Simulation summary

matsubaraite (Ti5Sr4Si4O22) in C2/m, (001)-oriented surface, outermost layer 2 O, subsurface Ti4O4, from the bulk band edges / DFT-r2SCAN / CBM depth below vacuum 6.1 eV
SbAlTe3 in P-1, (100)-oriented surface, 8.1 Å film / revTPSS / CBM depth below vacuum 4.1 eV
inverse perovskite Ba3SiO, (001)-oriented surface, outermost layer 2 Ba, subsurface Ba, from the bulk band edges / DFT-HSE06 / CBM depth below vacuum 1.2 eV
Ag2SbBS4 in Pmn21, (100)-oriented surface, outermost layer a half-occupied layer of Ag, subsurface S, SbBS2, S, 2 Ag and S, from the bulk band edges / DFT-HSE06 / CBM depth below vacuum 4.5 eV
cubic cesium sodium iron chloride, (110)-oriented surface, 14.5 Å film / DFT-PBEsol / CBM depth below vacuum 5.6 eV
C20H26O16Zn2 in P-1, (1-10)-oriented surface, outermost layer O (out of ZnC3HO2), subsurface H, C, O, ZnC3HO (out of ZnC3HO2) and CO, from the bulk band edges / r²SCAN+rVV10 / CBM depth below vacuum 3.2 eV
MnSn4Te5 (manganese tin telluride) in I4, (100)-oriented surface, outermost layer SnTe, subsurface MnTe, from the bulk band edges / DFT-HSE06 / CBM depth below vacuum 3.9 eV
SrGa2S4 in Cccm, (023) surface, ending in half a plane of Ga2S2 over S, from the bulk band edges / DFT-HSE06 / CBM depth below vacuum 2.9 eV
tellurium(VI) oxide in Pnna, (001)-oriented surface, outermost layer a half-occupied layer of O, subsurface Te, from the bulk band edges / DFT-HSE06 / CBM depth below vacuum 7.8 eV
Ge8Se7S in P-1, (001)-oriented surface, outermost layer 4 Ge, subsurface Se3S, from the bulk band edges / DFT-HSE06 / CBM depth below vacuum 3.6 eV
β-zinc diphosphide, (100)-oriented surface, outermost layer Zn, subsurface P, from the bulk band edges / DFT-HSE06 / CBM depth below vacuum 3.3 eV
α-NaFeO2-type SrHfN2 in R-3m, (10-11) surface, ending in half a plane of Sr over N, from the bulk band edges / DFT-HSE06 (remark: The ionisation energy lies outside the usual range, so it may be wrong) / CBM depth below vacuum 0.8 eV